| crystal | symmetry | functional | result |
|---|---|---|---|
| MgTl4Te3 | I4/mcm, tetragonal | r²SCAN+rVV10 | total spin moment per formula unit 0.00 μB |
| FeCoB | P4/mbm | r²SCAN | net moment 3.73 μB/formula unit |
| Ga2RuLi | Fm-3m, cubic | PBEsol | magnetic moment 0.00 μB/formula unit |
| Ni5AuIn2 | I4/mmm | PBEsol | magnetic moment 0.26 μB per formula unit |